HAsTeO5 [P2_1/c] | r2SCAN+rVV10 | E_hull: 6 meV atom⁻¹ | cohesive energy (E_coh): 3.96 eV atom⁻¹ | density: 4.74 g cm⁻³ | DFT+SOC formation energy: -1.179 eV atom⁻¹
Rb5AgBi2 [P6_3/mmc] | r2SCAN+rVV10 | E_hull: 18 meV atom⁻¹ | cohesive energy (E_coh): 1.97 eV atom⁻¹ | density: 4.32 g cm⁻³ | DFT+SOC formation energy: -0.416 eV atom⁻¹
Cu2CdSnTe3Se [Cm] | r2SCAN+rVV10 | E_hull: 25 meV atom⁻¹ | cohesive energy (E_coh): 3.19 eV atom⁻¹ | density: 6.02 g cm⁻³ | DFT+SOC formation energy: -0.277 eV atom⁻¹
CaSmCuO3Cl [P4/nmm] | r2SCAN+U (remark: 4f levels left out) | E_hull: 0.0 meV atom⁻¹ | density: 5.48 g cm⁻³ | total magnetization excluding 4f moments: 0.00 μB per formula unit
C13H10IN3O7 [P-1] | r2SCAN+rVV10 | E_hull: 399 meV atom⁻¹ | cohesive energy (E_coh): 4.93 eV atom⁻¹ | density: 2.03 g cm⁻³ | DFT+SOC formation energy: -0.239 eV atom⁻¹
K3CaHP2O8 [C2/m] | r2SCAN | E_hull: 0.0 meV atom⁻¹ | cohesive energy (E_coh): 4.98 eV atom⁻¹ | density: 2.77 g cm⁻³
C8H8N2Se [P2_1/c] | r2SCAN+rVV10 | E_hull: 157 meV atom⁻¹ | cohesive energy (E_coh): 4.91 eV atom⁻¹ | density: 1.83 g cm⁻³
Ca3Sb2Te2S4 [R-3m] | r2SCAN+rVV10 | E_hull: 31 meV atom⁻¹ | cohesive energy (E_coh): 4.10 eV atom⁻¹ | density: 4.30 g cm⁻³ | DFT+SOC formation energy: -1.407 eV atom⁻¹
RhPTe [P2_1/c] | r2SCAN | E_hull: 16 meV atom⁻¹ | cohesive energy (E_coh): 4.29 eV atom⁻¹ | density: 7.51 g cm⁻³ | DFT+SOC formation energy: -0.587 eV atom⁻¹
Na2TlTbCl6 [R3] | r2SCAN+rVV10 (remark: 4f levels left out) | E_hull: 39 meV atom⁻¹ | density: 3.73 g cm⁻³ | DFT+SOC formation energy: -2.155 eV atom⁻¹
C19H24N4O2 [P1] | r2SCAN+rVV10 | E_hull: 125 meV atom⁻¹ | cohesive energy (E_coh): 4.82 eV atom⁻¹ | density: 1.35 g cm⁻³
Cu5Mn2O10 [P-1] | r2SCAN+U | E_hull: 162 meV atom⁻¹ | density: 4.94 g cm⁻³
Na2NdBiS4 [P2/m] | r2SCAN (remark: 4f levels left out) | E_hull: 0.0 meV atom⁻¹ | density: 4.53 g cm⁻³ | DFT+SOC formation energy: -1.441 eV atom⁻¹
CsLaP4O12 [P21] | r2SCAN | E_hull: 0.0 meV atom⁻¹ | cohesive energy (E_coh): 5.57 eV atom⁻¹ | density: 3.28 g cm⁻³
C6H22CuN4O8 [P-1] | r2SCAN+rVV10 | E_hull: 83 meV atom⁻¹ | cohesive energy (E_coh): 4.15 eV atom⁻¹ | density: 1.85 g cm⁻³
Ca2CrZrO6 [P2_1/c] | r2SCAN+U | E_hull: 43 meV atom⁻¹ | density: 4.53 g cm⁻³